Computed values

Compound  Symmetry  Method  Electron mass (in the ab plane) [m_e]  Electron mass (along c) [m_e]
ZnInAlS4  I-4  r²SCAN  0.26  0.37
Mn2ZrSnO6  R3  r2SCAN+U  0.37  0.49